Computed values

Li₃UV₂S₆ (#12)
functional: DFT-r2SCAN
volume of the unit cell (24 atoms): 422.6 Å³
volume per atom: 17.61 Å³